Simulation summary

r2SCAN+rVV10 gives CsBiCuCl6 (C2) a distance to the convex hull of 62 meV atom⁻¹, an E_coh of 3.03 eV atom⁻¹, a density ρ of 3.46 g/cc and a formation energy per atom including spin-orbit coupling of -1.276 eV atom⁻¹.
r2SCAN+rVV10 predicts that monoclinic SrYMnSe₄ (P2₁/m) has a distance to the convex hull of 102 meV atom⁻¹, an E_coh of 4.60 eV atom⁻¹ and a density ρ of 5.17 g/cc.
r2SCAN+rVV10 predicts that FrRbS2 (Imm2) has a distance to the convex hull of 30 meV atom⁻¹, a density ρ of 3.82 g/cc and a formation energy per atom including spin-orbit coupling of -1.064 eV atom⁻¹.
r2SCAN+U predicts that orthorhombic RbSrTiF₆ (Imma) has a distance to the convex hull of 47 meV atom⁻¹ and a density ρ of 3.62 g/cc.
r2SCAN predicts that orthorhombic K₂HgCl₂F₂ (Pbam) has a distance to the convex hull of 6 meV atom⁻¹, an E_coh of 2.96 eV atom⁻¹, a density ρ of 4.06 g/cc and a formation energy per atom including spin-orbit coupling of -2.023 eV atom⁻¹.
r2SCAN gives cubic Pt₂As₂O₇ (Fd3̄m) a distance to the convex hull of 286 meV atom⁻¹, an E_coh of 4.03 eV atom⁻¹, a density ρ of 8.67 g/cc and a formation energy per atom including spin-orbit coupling of -0.678 eV atom⁻¹.
r2SCAN+rVV10 gives orthorhombic NaTl₂CaBr₅ (Cmc2₁) a distance to the convex hull of 36 meV atom⁻¹, an E_coh of 3.29 eV atom⁻¹, a density ρ of 5.04 g/cc and a formation energy per atom including spin-orbit coupling of -1.527 eV atom⁻¹.
r2SCAN+U predicts that trigonal CrSnTaO₆ (P3̄1c) has a distance to the convex hull of 177 meV atom⁻¹, a density ρ of 7.41 g/cc and a formation energy per atom including spin-orbit coupling of -2.392 eV atom⁻¹.
r2SCAN+rVV10 gives tetragonal K₂HgSnPo₄ (I4̄2m) a distance to the convex hull of 0.0 meV atom⁻¹, an E_coh of 2.52 eV atom⁻¹, a density ρ of 7.15 g/cc and a formation energy per atom including spin-orbit coupling of -0.500 eV atom⁻¹.
r2SCAN+rVV10 predicts that orthorhombic Rb₂NaTlP₂ (Ibam) has a distance to the convex hull of 15 meV atom⁻¹, an E_coh of 2.46 eV atom⁻¹, a density ρ of 4.34 g/cc and a formation energy per atom including spin-orbit coupling of -0.418 eV atom⁻¹.
r2SCAN+U predicts that monoclinic K₄AcPu₃O₁₂ (C2/m) has a distance to the convex hull of 50 meV atom⁻¹ and a density ρ of 6.63 g/cc.
r2SCAN predicts that Cs2Pb3 (C2/c) has a distance to the convex hull of 40 meV atom⁻¹, an E_coh of 2.29 eV atom⁻¹, a density ρ of 6.38 g/cc and a formation energy per atom including spin-orbit coupling of -0.368 eV atom⁻¹.
r2SCAN gives Be2Ge2As3P (C2) a distance to the convex hull of 3 meV atom⁻¹, an E_coh of 3.68 eV atom⁻¹ and a density ρ of 4.54 g/cc.
r2SCAN gives LuBiRu2O7 (Imma) a distance to the convex hull of 9 meV atom⁻¹, an E_coh of 5.37 eV atom⁻¹, a density ρ of 8.74 g/cc and a formation energy per atom including spin-orbit coupling of -1.774 eV atom⁻¹.
r2SCAN gives MoSb2O6 (P-1) a distance to the convex hull of 0.0 meV atom⁻¹, an E_coh of 4.81 eV atom⁻¹, a density ρ of 5.60 g/cc and a formation energy per atom including spin-orbit coupling of -1.718 eV atom⁻¹.
r2SCAN gives cubic V₄SiSe₄S₄ (F4̄3m) a distance to the convex hull of 25 meV atom⁻¹, an E_coh of 4.48 eV atom⁻¹ and a density ρ of 4.39 g/cc.
r2SCAN+rVV10 gives rhombohedral Rb₄LaAc₃S₈ (R3̄m) a distance to the convex hull of 3 meV atom⁻¹, an E_coh of 4.91 eV atom⁻¹, a density ρ of 4.61 g/cc and a formation energy per atom including spin-orbit coupling of -2.182 eV atom⁻¹.
r2SCAN+rVV10 gives triclinic C₁₈H₁₀F₆ (P1̄) a distance to the convex hull of 291 meV atom⁻¹, an E_coh of 5.26 eV atom⁻¹ and a density ρ of 1.70 g/cc.
r2SCAN gives tetragonal ordered Ge₀.₂₅Si₀.₇₅ (P4̄m2) a distance to the convex hull of 8 meV atom⁻¹, an E_coh of 4.46 eV atom⁻¹ and a density ρ of 3.14 g/cc.
r2SCAN gives hexagonal Rb₂NpSi₃O₉ (P6₃/m) a distance to the convex hull of 0.0 meV atom⁻¹, an E_coh of 6.06 eV atom⁻¹, a density ρ of 4.45 g/cc and a formation energy per atom including spin-orbit coupling of -3.027 eV atom⁻¹.
r2SCAN+rVV10 gives triclinic C₁₆H₁₆BFeP (P1̄) a distance to the convex hull of 235 meV atom⁻¹, an E_coh of 4.96 eV atom⁻¹ and a density ρ of 1.52 g/cc.
r2SCAN+rVV10 predicts that triclinic C₁₄H₃₂Br₆P₂Se (P1̄) has a distance to the convex hull of 25 meV atom⁻¹, an E_coh of 3.89 eV atom⁻¹ and a density ρ of 2.24 g/cc.
r2SCAN+rVV10 gives As2O3 (P21) a distance to the convex hull of 11 meV atom⁻¹, an E_coh of 4.22 eV atom⁻¹ and a density ρ of 4.12 g/cc. Experiment gives As2O3 (cubic, Fd-3m) a density of 3.865 g/cm³. Experiment gives As2O3 (phase not stated) a cohesive energy of 4.16 eV per atom (heats of formation).
r2SCAN+rVV10 gives monoclinic C₆ON₄ (P2₁/c) a distance to the convex hull of 761 meV atom⁻¹, an E_coh of 5.65 eV atom⁻¹ and a density ρ of 1.56 g/cc.